Calculations on calcium arsenate (Ca3(AsO4)2) (C2/m, #12) with r²SCAN yield a gap slope with pressure of 44.0 meV/GPa, a calculated gap slope with log volume of -4.40 eV, a calculated least direct gap slope with log volume of -4.27 eV and a hydrostatic bulk modulus of 99.9 GPa.

Calculations on P-3m1 HfSe2(0001) on R-3m GeSb2Te4(0001) with r²SCAN+rVV10 yield a work of separation of 0.260 J/m², a shortest distance across of 3.64 Å and an interface dipole of 0.425 eV.

Calculations on Br4MgRb2 (I4/mmm, #139) with r²SCAN+rVV10 yield an electron density of states mass of 0.36 m_e, an effective density of conduction states at 300 K of 5.4e+18 per cm³, a distance to the next conduction band of 0.83 eV, a hole mass of 2.9 m_e, a hole density of states mass of 5.1 m_e and an effective density of valence states at 300 K of 2.9e+20 per cm³.

With HSE, we obtain for AlMoNi (P-6m2, #187) (remark: doubtful) a bulk modulus of 164 GPa.

With r²SCAN+rVV10 shifted to the HSE06 gap, we obtain for NdPm2Te6Tl3 (C2/m, #12) a refractive index at long wavelengths of 3.00, an electronic permittivity of 8.98, a refractive index at 589 nm of 3.53, a birefringence at long wavelengths of 0.022, a birefringence at 589 nm of 0.017 and an onset of direct absorption at 1 per μm of 2.22 eV.

Calculations on UNCl (P4/nmm) with r²SCAN yield a formation energy of -2.04 eV per atom.

With r²SCAN, we obtain for a neutral vacant nickel site (Va_Ni) in Ni2Sc2Sn (P4/mbm, #127) (Ni-rich) a unrelaxed formation energy of 0.76 eV and a change of net moment of 0.0 μB.

Calculations on B2BeO4 (P1, #1) (ion: Cu, by: interstitial, directions: 1) with a search for hops corrected in HSE06 (with a learned potential, which alone relaxed some or all structures) yield a migration barrier for interstitial Cu along the easiest path, by HSE06 of 4.41 eV.